Calculated properties

Gd3Sc5O12 (Ia-3d) by r2SCAN -> mean phonon frequency (Gd) 120 cm-1, mean phonon frequency (Sc) 309 cm-1, mean phonon frequency (O) 401 cm-1
CoIrF6 (R-3) by r²SCAN+U -> mean phonon frequency (Co) 216 cm-1, mean phonon frequency (Ir) 194 cm-1, mean phonon frequency (F) 330 cm-1
Zn3In2Se6 (R3) by r²SCAN+rVV10 -> mean phonon frequency (Zn) 142 cm-1, mean phonon frequency (In) 127 cm-1, mean phonon frequency (Se) 152 cm-1
KNO2 (Cm) by r2SCAN -> mean phonon frequency (K) 119 cm-1, mean phonon frequency (N) 610 cm-1, mean phonon frequency (O) 391 cm-1
Cu2AlCrO4 (P-3m1) by r²SCAN+U -> mean phonon frequency (Cu) 169 cm-1, mean phonon frequency (Al) 410 cm-1, mean phonon frequency (Cr) 331 cm-1, mean phonon frequency (O) 523 cm-1
Cs2LiGaF6 (P-3m1) by r2SCAN -> mean phonon frequency (Cs) 60 cm-1, mean phonon frequency (Li) 359 cm-1, mean phonon frequency (Ga) 255 cm-1, mean phonon frequency (F) 274 cm-1
CaNiCoF6 (P42nm) by r²SCAN+U -> mean phonon frequency (Ca) 245 cm-1, mean phonon frequency (Ni) 227 cm-1, mean phonon frequency (Co) 213 cm-1, mean phonon frequency (F) 281 cm-1
K2SiO2(NH2)2 (P21/c) by r2SCAN -> mean phonon frequency (K) 127 cm-1, mean phonon frequency (Si) 549 cm-1, mean phonon frequency (O) 408 cm-1, mean phonon frequency (N) 554 cm-1, mean phonon frequency (H) 1693 cm-1
Mg5(BO3)3F (Pnma) by r2SCAN -> mean phonon frequency (Mg) 331 cm-1, mean phonon frequency (B) 901 cm-1, mean phonon frequency (O) 524 cm-1, mean phonon frequency (F) 328 cm-1
Ba2IrNbO6 (Fm-3m) by r2SCAN -> mean phonon frequency (Ba) 113 cm-1, mean phonon frequency (Ir) 185 cm-1, mean phonon frequency (Nb) 260 cm-1, mean phonon frequency (O) 421 cm-1
CuZn2InSe4 (I-42m) by r2SCAN -> mean phonon frequency (Cu) 117 cm-1, mean phonon frequency (Zn) 142 cm-1, mean phonon frequency (In) 126 cm-1, mean phonon frequency (Se) 158 cm-1
Ni2FePdO6 (R3) by r²SCAN+U -> mean phonon frequency 361 cm-1, Debye temperature of the mean phonon frequency 693 K, widest phonon gap 0 cm-1, zero point energy 67.2 meV/atom, isochoric specific heat at 298 K 0.509 J/(g K)
Li4(O2)9 (P21/c) by r2SCAN -> mean phonon frequency (Li) 321 cm-1, mean phonon frequency (O) 342 cm-1
Cs6AlSb3 (P21/m) by r²SCAN+rVV10 -> mean phonon frequency (Cs) 53 cm-1, mean phonon frequency (Al) 244 cm-1, mean phonon frequency (Sb) 80 cm-1
Pr2ZrS5 (Pnma) by r2SCAN -> mean phonon frequency (Pr) 114 cm-1, mean phonon frequency (Zr) 165 cm-1, mean phonon frequency (S) 238 cm-1
TaRh2 (Pnma) by r2SCAN -> mean phonon frequency (Ta) 126 cm-1, mean phonon frequency (Rh) 155 cm-1
Ni2ZrSnO6 (R3) by r²SCAN+U -> mean phonon frequency (Ni) 220 cm-1, mean phonon frequency (Zr) 218 cm-1, mean phonon frequency (Sn) 211 cm-1, mean phonon frequency (O) 444 cm-1
B11 ZrAg (P4/nmm) by r2SCAN -> mean phonon frequency (Zr) 157 cm-1, mean phonon frequency (Ag) 110 cm-1
ZrSe2S (P21/m) by r²SCAN+rVV10 -> mean phonon frequency (Zr) 180 cm-1, mean phonon frequency (Se) 142 cm-1, mean phonon frequency (S) 259 cm-1
K2PdBrCl3 (Amm2) by r²SCAN+rVV10 -> mean phonon frequency (K) 113 cm-1, mean phonon frequency (Pd) 150 cm-1, mean phonon frequency (Br) 107 cm-1, mean phonon frequency (Cl) 173 cm-1
sodalite-type Cd4Al6O12S by r2SCAN -> mean phonon frequency (Cd) 119 cm-1, mean phonon frequency (Al) 487 cm-1, mean phonon frequency (O) 485 cm-1, mean phonon frequency (S) 245 cm-1
BiB2O4F (P32) by r2SCAN -> mean phonon frequency (Bi) 107 cm-1, mean phonon frequency (B) 847 cm-1, mean phonon frequency (O) 552 cm-1, mean phonon frequency (F) 325 cm-1
Na3Tl3CaI8 (R-3m) by r²SCAN+rVV10 -> mean phonon frequency (Na) 128 cm-1, mean phonon frequency (Tl) 42 cm-1, mean phonon frequency (Ca) 156 cm-1, mean phonon frequency (I) 62 cm-1
Ca2HfO4 (Pbca) by r2SCAN -> mean phonon frequency (Ca) 226 cm-1, mean phonon frequency (Hf) 161 cm-1, mean phonon frequency (O) 399 cm-1